Calculations on a Sb dopant on a Te site in Bi2TeO6 (No. 14) with r2SCAN with HSE06 band edges (remark: further charges may be stable) yield an unpaired electron count at charge +1 of 0.00, an unpaired electron count at charge 0 of 1 and an unpaired electron count at charge -1 of 0.00.